Calculated properties

With DFT-r2SCAN, we obtain for SrCuMn2Se4 in #63 a ΔEf of -1.0 eV per atom.